1. Si: silicon with 2 B added and 1 Si removed, structure d70c23: PBEsol E − E_initial 0.23 eV